Compound, Symmetry, Functional, Remark, Result
Rb₂MgSnSe₄, "I4̄2m, No. 121", r²SCAN+rVV10, -, cell volume 471.5 Å³; number of formula units Z 2
KBa₂ScS₄, "Cmmm, No. 65", r²SCAN+rVV10, -, cell volume 450.6 Å³; number of atoms in the cell 16
MgGa₂SeSTe₂, "P1, No. 1", MACE-MPA-0 (machine-learned potential), -, cell volume (7 atoms) 203.8 Å³
Zr₄TiIn₅, "P4/mmm, No. 123", r2SCAN, -, cell volume (10 atoms) 213.3 Å³; volume per atom 21.33 Å³
CdAl₃Sb₅, "P4̄, No. 81", r²SCAN+rVV10, -, cell volume 1148 Å³; number of formula units Z 4
Pb₂Zn₂SnSe₅, "R3m, No. 160", PBEsol, -, "cell volume (hexagonal axes, 60 atoms) 1421 Å³"
Al3AsS3, Pmm2, r²SCAN+rVV10, -, cell volume (7 atoms) 154.6 Å³
half-Heusler YNiSb, -, LDA, -, cell volume 238.3 Å³; number of formula units Z 4; volume per atom 19.85 Å³
Mo₄IrCoSi₂, "P4̄m2, No. 115", LDA, -, cell volume 107.4 Å³; number of atoms in the cell 8
GeSiC₂, "R3m, No. 160", rev-vdW-DF2, -, cell volume (hexagonal axes) 289.4 Å³; number of formula units Z 6
InGa₄PAs₄, "R3m, No. 160", HSE06, -, cell volume (hexagonal axes) 704.4 Å³; number of atoms in the cell 30
KCd₂InSe₄, "I4̄2m, No. 121", r²SCAN+D3(BJ)-ATM, doubtful: it relaxed to a cell whose proportions differ from the given one's by over 8%, cell volume (16 atoms) 472.5 Å³; volume per atom 29.53 Å³
H4GeNCl3, R3, r²SCAN+rVV10, -, cell volume (hexagonal axes) 461.7 Å³; number of formula units Z 3
Na₂CuAlAs₂, "Ibam, No. 72", r2SCAN, -, cell volume (24 atoms) 466.8 Å³
TiMoRu₃Co₃, "P4mm, No. 99", vdW-DF2, -, cell volume 111.3 Å³; number of formula units Z 1
La₃Ge₃Si, "Imm2, No. 44", r2SCAN, -, cell volume 352.5 Å³; number of formula units Z 2; volume per atom 25.18 Å³